| Compound | Symmetry | System | Functional | Remark | Result |
|---|---|---|---|---|---|
| Tl2SnAs2Se6 | P-3 | - | vdW-DF3-opt2 | - | crystallographic density D<sub>x</sub> 6.09 g/cm³; decomposition energy ΔE<sub>d</sub> (compound minus competing phases) 9 meV/atom |
| SnGe<sub>2</sub> | No. 2 | - | r2SCAN | - | crystallographic density D<sub>x</sub> 5.47 g/cm³; decomposition energy ΔE<sub>d</sub> (compound minus competing phases) 32 meV/atom; energy of cohesion 3.64 eV/atom; DOS(E<sub>F</sub>) 0.00 per eV per atom |
| K<sub>4</sub>MgP<sub>14</sub> | No. 1 | - | r2SCAN | - | crystallographic density D<sub>x</sub> 1.92 g/cm³; decomposition energy ΔE<sub>d</sub> (compound minus competing phases) 36 meV/atom; energy of cohesion 3.20 eV/atom |
| LaCu5Si | P21/c | - | r2SCAN | - | crystallographic density D<sub>x</sub> 7.68 g/cm³; decomposition energy ΔE<sub>d</sub> (compound minus competing phases) 84 meV/atom; energy of cohesion 4.22 eV/atom; DOS(E<sub>F</sub>) 0.35 per eV per atom |
| CrMo2Pt6Zn3 | Cmmm | - | r2SCAN | not the ground state | crystallographic density D<sub>x</sub> 15.23 g/cm³; mean NN distance 2.669 angstrom; lattice parameter a 3.939 angstrom; cell length b 11.90 angstrom; lattice parameter c 7.490 angstrom; average distance from the Pt site to its 12 nearest neighbors 2.748 angstrom |
| melt-quenched amorphous As<sub>18</sub>Ge<sub>23</sub>Sb<sub>18</sub>Se<sub>41</sub> | - | - | r2SCAN+rVV10 | a learned potential made the glass | mass density ρ<sub>m</sub> 4.91 g/cm³ |
| melt-quenched amorphous Ge<sub>43</sub>Se<sub>37</sub>Si<sub>20</sub> | - | - | r2SCAN+rVV10 | a learned potential made the glass | dens. 4.283 g/cm³; E 44.631 GPa; mean coordination number (MCN) 3.263; average bond length d<sub>avg</sub> 2.416 angstrom; energy of formation ΔE<sub>f</sub> -0.071 eV/atom |
| Y<sub>3</sub>HO<sub>3</sub>ClF | No. 164 | - | r2SCAN+rVV10 | - | crystallographic density D<sub>x</sub> 4.48 g/cm³; decomposition energy ΔE<sub>d</sub> (compound minus competing phases) 52 meV/atom; energy of cohesion 6.29 eV/atom |
| melt-quenched amorphous Sb<sub>10</sub>Se<sub>63</sub>Si<sub>27</sub> | - | - | r2SCAN+rVV10 | a learned potential made the glass | dens. 3.635 g/cm³; E 15.092 GPa; mean coordination number (MCN) 2.647; average bond length d<sub>avg</sub> 2.363 angstrom; energy of formation ΔE<sub>f</sub> -0.346 eV/atom |
| Nb<sub>5</sub>Ge<sub>3</sub>B | No. 193 | - | r2SCAN | - | crystallographic density D<sub>x</sub> 8.33 g/cm³; decomposition energy ΔE<sub>d</sub> (compound minus competing phases) -9 meV/atom; energy of cohesion 6.19 eV/atom; DOS(E<sub>F</sub>) 0.49 per eV per atom |
| Li<sub>18</sub>CaMg<sub>2</sub>Hf<sub>6</sub>Zr<sub>6</sub>N<sub>24</sub> | No. 12 | - | r2SCAN | - | crystallographic density D<sub>x</sub> 6.06 g/cm³; decomposition energy ΔE<sub>d</sub> (compound minus competing phases) 11 meV/atom; energy of cohesion 5.29 eV/atom |
| NiAuAg2 | R3m | - | r2SCAN | - | crystallographic density D<sub>x</sub> 12.42 g/cm³; mean NN distance 2.702 angstrom; lattice parameter a 2.836 angstrom; lattice parameter c 27.14 angstrom; mean bond length at the Ni site for 12-fold coordination 2.748 angstrom |
| Sr3MoO6 | R-3 | - | r2SCAN | - | crystallographic density D<sub>x</sub> 4.74 g/cm³; decomposition energy ΔE<sub>d</sub> (compound minus competing phases) 27 meV/atom; energy of cohesion 5.64 eV/atom |
| (N<sub>2</sub>O)(CF<sub>4</sub>)<sub>2</sub>(PF<sub>5</sub>)<sub>5</sub> | No. 8 | - | r2SCAN+rVV10 | - | crystallographic density D<sub>x</sub> 2.44 g/cm³; decomposition energy ΔE<sub>d</sub> (compound minus competing phases) 29 meV/atom; energy of cohesion 4.17 eV/atom |
| cubic NaWO<sub>3</sub> | - | - | r2SCAN | - | crystallographic density D<sub>x</sub> 7.27 g/cm³; decomposition energy ΔE<sub>d</sub> (compound minus competing phases) 4 meV/atom; energy of cohesion 5.80 eV/atom; DOS(E<sub>F</sub>) 0.19 per eV per atom |
| AgHg2GaO4 | I-42m | - | r2SCAN | - | crystallographic density D<sub>x</sub> 8.617 g/cm³; mean NN distance 2.018 angstrom; lattice parameter a 5.255 angstrom; lattice parameter c 8.970 angstrom; average distance from the Hg site to its 4 nearest neighbors 2.255 angstrom |
| Ba<sub>2</sub>Nb<sub>3</sub>O<sub>9</sub> | No. 164 | - | r2SCAN | - | crystallographic density D<sub>x</sub> 5.89 g/cm³; decomposition energy ΔE<sub>d</sub> (compound minus competing phases) 22 meV/atom; energy of cohesion 6.60 eV/atom; DOS(E<sub>F</sub>) 0.18 per eV per atom |
| Sc<sub>4</sub>MgFe<sub>2</sub>Ni | No. 160 | - | r2SCAN | - | crystallographic density D<sub>x</sub> 4.21 g/cm³; decomposition energy ΔE<sub>d</sub> (compound minus competing phases) 126 meV/atom; energy of cohesion 4.05 eV/atom; DOS(E<sub>F</sub>) 0.85 per eV per atom |
| HfW<sub>7</sub> | No. 123 | - | r2SCAN | - | crystallographic density D<sub>x</sub> 18.60 g/cm³; decomposition energy ΔE<sub>d</sub> (compound minus competing phases) 67 meV/atom; energy of cohesion 7.76 eV/atom; DOS(E<sub>F</sub>) 0.37 per eV per atom |
| NbVSe<sub>4</sub> | No. 160 | superlattice with 1/1 periodicity | r2SCAN+D3(BJ) | - | crystallographic density D<sub>x</sub> 6.050 g/cm³; mean NN distance 2.548 angstrom; lattice parameter a 3.419 angstrom; lattice parameter c 37.38 angstrom; mean bond length at the V site for 6-fold coordination 2.511 angstrom; mean bond length at the Nb site for 6-fold coordination 2.587 angstrom |
| Cu2Hf2O5 | P-1 | - | r2SCAN | - | crystallographic density D<sub>x</sub> 7.17 g/cm³; decomposition energy ΔE<sub>d</sub> (compound minus competing phases) 168 meV/atom; energy of cohesion 6.40 eV/atom |
| Fe<sub>3</sub>Nb(PO<sub>4</sub>)<sub>6</sub> | No. 146 | - | r2SCAN+U | - | crystallographic density D<sub>x</sub> 2.99 g/cm³ |
| amorphous Zr80La20 oxide | - | - | r2SCAN+rVV10 | a learned potential made the glass | mass density ρ<sub>m</sub> 5.65 g/cm³ |
| Sr<sub>6</sub>Pb<sub>12</sub>(OH)<sub>4</sub>S<sub>15</sub>Br<sub>2</sub> | No. 12 | - | vdW-DF3-opt2 | - | crystallographic density D<sub>x</sub> 5.95 g/cm³; decomposition energy ΔE<sub>d</sub> (compound minus competing phases) 22 meV/atom |